Computed values

[r²SCAN] Ni6Pt5 (P1): bulk modulus = 216 GPa
[B3LYP] rock-salt EuO: bulk modulus = 89 GPa [experiment: bulk modulus 110 GPa (298 K)]
[r²SCAN] MgZrCu2 (Fm-3m): bulk modulus = 110 GPa
[r²SCAN+U] YMoO3 (R-3): bulk modulus = 168 GPa
[r²SCAN] V3CuO8 (P-1): bulk modulus = 58 GPa
[PET-OMat-S (machine-learned potential)] BaPt3B (P4mm): bulk modulus = 133 GPa
[r²SCAN] BiInMg6 (P4/mmm): bulk modulus = 44 GPa
[r²SCAN] ZrHf2N4 (I-42d): bulk modulus = 209 GPa